| Compound | Symmetry | Case | Functional | Remark | Result |
|---|---|---|---|---|---|
| MnCu₃ | No. 221 | - | DFT (r2SCAN) | - | occupation n_3d per Mn atom 5.6; DOS-weighted average of E − EF over occupied Mn 3d states -3.38 eV; occupation n_3d per Cu atom 9.8; DOS-weighted average of E − EF over occupied Cu 3d states -3.20 eV |
| In₂Al₃PAs₄ | No. 119 | +3.6% shear, axes [001] and [100] | DFT (r2SCAN) | - | elastic strain energy 4.847 meV per atom; stress in shear 1.767 GPa |
| Na₂LiBe₂F₇ | No. 113 | - | DFT (r2SCAN) | - | mean net atomic charge of Na from Bader analysis 0.92 e; mean net atomic charge of Li from Bader analysis 0.91 e; mean net atomic charge of Be from Bader analysis 1.78 e; mean net atomic charge of F from Bader analysis -0.90 e |
| AgCoSe₂ | No. 12 | - | DFT (r2SCAN) | - | Re εr at 633 nm wavelength 14; imaginary relative permittivity (2nk) at 633 nm 15 |
| Ta3Cu | Cmmm | - | DFT (r2SCAN) | - | intraband plasma frequency 5.80 eV; rms band velocity at the Fermi level 5.03 ×10⁵ m/s; ρλ 7.99 ×10⁻¹⁶ Ω m²; minimum plasma energy ħω_p 4.85 eV; plasma frequency along the direction where it is highest 6.72 eV; resistivity–mean free path product along the best axis 5.68 ×10⁻¹⁶ Ω m² |
| MoRhSi | Pnma | - | DFT (r2SCAN) | - | incompressibility 249 GPa |
| Na2Hf(BO3)2 | R-3 | - | r2SCAN shifted to the HSE06 gap | - | refractive index in the long-wavelength limit 1.69; high-frequency dielectric constant ε∞ 2.87; refractive index at a wavelength of 589 nm 1.71; birefringence Δn at long wavelengths 0.056; optical birefringence at 589 nm 0.059; V-number 57 |
| InAl₃P₄ | No. 38 | - | DFT (PBEsol) | - | ε(0) 11.3 |
| fcc Co (111) on hexagonal GaN (0001)A | - | - | r2SCAN+rVV10 | - | smallest cross-interface atomic separation 1.79 Å; dipole potential step across the interface -0.495 eV |
| Ag₂HgSiSe₂S₂ | No. 42 | - | DFT (r2SCAN) | - | atomic volume 24.1 Å³ per atom |
| rock-salt MgO (100) on tetragonal Sr₄As₂O (001) | - | - | r2SCAN+rVV10 | - | work of interfacial separation 0.577 J/m²; smallest cross-interface atomic separation 2.62 Å; dipole potential step across the interface -0.392 eV |
| BaLaGaS₄ | No. 11 | - | r2SCAN+rVV10 | has imaginary modes | most negative phonon frequency -55 cm-1; largest phonon frequency in the Brillouin zone 396 cm-1; maximum longitudinal phonon frequency at the Gamma point 396 cm-1 |
| Ba₃La₄O₉(0001) surface | No. 146 | - | DFT (r2SCAN) | may be polar | surface energy γ 0.80 J/m² |
| CsMn(PO₄)₂ | No. 12 | - | r2SCAN+U | - | minimum P–O interatomic distance 1.50 Å; minimum Mn–O interatomic distance 1.85 Å; minimum Cs–O interatomic distance 3.10 Å |
| Rb₂Ag₂HfS₄ | No. 21 | - | mTASK | - | theoretical largest Eg near the Fermi energy 3.615 eV; theoretical gap between the highest occupied and lowest unoccupied levels 3.615 eV |
| C₈H₁₆Ba₂O₁₄ | No. 2 | - | r2SCAN+rVV10 | - | square root of the per-axis mean-square displacement (MSD) of Ba at 298 K 0.117 Å; square root of the per-axis mean-square displacement (MSD) of H at 298 K 0.191 Å; square root of the per-axis mean-square displacement (MSD) of C at 298 K 0.118 Å; square root of the per-axis mean-square displacement (MSD) of O at 298 K 0.156 Å |